Ta2TiC3 [#71] by SG4 → V/N 10.6 Å^3/atom